First-principles data

formula	symmetry	theory	result
trigonal magnesium orthosilicate (Mg2SiO4)	P-3m1, No. 164	MACE-MPA-0 (machine-learned potential)	volume of the unit cell (Z = 2) 151.5 Å³
orthorhombic BaPbSi2O6	Cmcm, No. 63	r2SCAN	unit cell volume 627.6 Å³; number of formula units Z 4
tetragonal Nb5Ni	P4/mmm, No. 123	r2SCAN	cell volume 100.6 Å³; number of atoms in the cell 6
rhombohedral CuAuO2	R-3m, No. 166	MACE-MPA-0 (machine-learned potential)	volume of the unit cell (hexagonal axes) 175.1 Å³; number of formula units Z 3
orthorhombic BaLuHO2	Imma, No. 74	r2SCAN	cell volume V (Z = 4) 310.0 Å³
tetragonal Sc2Ni2Pd2ZnCd	P-4m2, No. 115	PBEsol	cell volume V 120.9 Å³; number of formula units Z 1; volume per atom 15.11 Å³
Pd8GeSi7	Cm	PBEsol	unit cell volume 470.4 Å³; number of atoms in the cell 32
K2NiF4-type calcium orthogermanate	I4/mmm, No. 139	LDA	unit cell volume 159.6 Å³; number of formula units Z 2